GAM run on HgZn4SSe4 (space group #160) finished: formation energy per atom = -0.44 eV atom⁻¹
r²SCAN+U run on CaV4O8 (space group #8) finished: theoretical density = 4.25 g/cc, energy above the convex hull of competing phases = 99 meV/atom